Simulation summary

r²SCAN predicts that cubic CsLiMoO₄ has a volume of the unit cell of 595.8 Å³ and a number of atoms in the cell of 28. MS2 gives BiF₃ (Cmcm) a volume of the unit cell of 218.4 Å³ and a number of atoms in the cell of 16. r²SCAN gives TiVMo₂N₄ (P3m1) a volume of the unit cell of 76.74 Å³, a number of atoms in the cell of 8 and a volume per atom of 9.593 Å³. r²SCAN predicts that Ag2TiIn (Fm-3m) has a volume of the unit cell (Z = 4) of 289.8 Å³. BEEF-vdW predicts that Na₂O₂ (P6̄2m) has a volume of the unit cell of 155.9 Å³ and a number of atoms in the cell of 12. r2SCAN+rVV10 predicts that IrSbSe4 (P-1) has a volume of the unit cell of 283.6 Å³ and a number of atoms in the cell of 12. SevenNet-l3i5 (machine-learned potential) gives Sc2CuO4 (R3m) (remark: doubtful: it relaxed to a cell whose proportions differ from the given one's by over 8%) a volume of the unit cell (hexagonal axes, 21 atoms) of 262.1 Å³ and a volume per atom of 12.48 Å³. GGA-PBEsol gives Fe₂P₂O₇ (C2/m) a volume of the unit cell of 239.4 Å³ and a number of formula units Z of 2. rVV10 predicts that Y₂Ge₂O₅ (P3̄m1) has a volume of the unit cell (Z = 1) of 135.7 Å³. HSE gives NZP-type CaTi₄(PO₄)₆ a volume of the unit cell (hexagonal axes) of 1358 Å³ and a number of atoms in the cell of 105. PET-OMAD-S (machine-learned potential) gives W₂V₂Si₃Ge (Pm) a volume of the unit cell of 112.7 Å³ and a number of formula units Z of 1. r2SCAN+rVV10 predicts that Y₄Sc₂WO₁₂ (P1) has a volume of the unit cell of 241.4 Å³, a number of atoms in the cell of 19 and a volume per atom of 12.71 Å³. LDA gives KNaCdSnS₄ (I4̄) (remark: doubtful: it relaxed to a cell whose proportions differ from the given one's by over 8%) a volume of the unit cell of 396.0 Å³ and a number of atoms in the cell of 16. HSEsol predicts that Mg₃CdTe₄ (P4̄3m) has a volume of the unit cell of 266.2 Å³ and a number of formula units Z of 1. GGA-PBEsol gives WMoRuCu (Pmm2) a volume of the unit cell (Z = 1) of 55.95 Å³. r²SCAN predicts that Ti6WIr5 (Cmmm) has a volume of the unit cell of 358.8 Å³ and a number of atoms in the cell of 24.